DFT results

DFT-r2SCAN gives Ti6AlGe in P-6m2 a density of 4.95 g/cm³, an energy above competing phases of 33 meV/atom, a cohesive energy of 4.81 eV/atom and a states at Fermi level of 0.61 per eV per atom. DFT-r2SCAN predicts that Fe₄Rb₂O₇ in P3̄1m has a density of 5.10 g/cm³, an energy above competing phases of 30 meV/atom and a cohesive energy of 4.80 eV/atom. DFT-PBE gives Os₂NdB₂ in Fddd a density of 11.91 g/cm³, an energy above competing phases of -71 meV/atom and a states at Fermi level of 0.38 per eV per atom. r²SCAN+U gives LiGe₂VO₆ in C2/c a density of 4.61 g/cm³ and an energy above competing phases of -8 meV/atom. DFT-r2SCAN predicts that B₃As in R3 has a density of 4.09 g/cm³, an energy above competing phases of 164 meV/atom and a cohesive energy of 5.38 eV/atom. DFT-r2SCAN gives IrCuBa₂N₂ in P4₂/mnm a density of 7.73 g/cm³, a cohesive energy of 4.60 eV/atom and a states at Fermi level of 0.44 per eV per atom. In the lab, PbBr2 (Pnma) shows a density of 6.66 g/cm³ and a cohesive energy of 2.4 eV per atom. r²SCAN+rVV10 predicts that PbBr2 in Fm-3m has a density of 6.23 g/cm³, an energy above competing phases of 46 meV/atom and a cohesive energy of 3.03 eV/atom. DFT-PBE predicts that Ir₇Sc₄Ge₆ in Im3̄m has a density of 11.82 g/cm³, a cohesive energy of 6.15 eV/atom and a states at Fermi level of 0.42 per eV per atom.